Calculated properties

MgWPt8 (space group #83) by PBE → ρ 18.71 g/cc, E_compound − E_competing phases 70 meV atom⁻¹, crystal binding energy relative to isolated atoms 5.72 eV atom⁻¹, N(EF) 1.00 per eV per atom